Formula & Symmetry & Theory & Remark & Magnetic moment per formula unit [μB] \\
\hline
K$_6$TlP$_3$ & P1 & r²SCAN+rVV10 & - & 0.00 \\
NbCoNiSi2 & I-4m2 & TM & another spin order may be lower & 0.57 \\
Zr$_2$FeIr$_2$CoGa$_2$ & P$\bar{4}$m2 & PBEsol+SOC & another spin order may be lower & 0.75 \\
CdCoO2 & P4/mmm & MVS & another spin order may be lower & 3.0 \\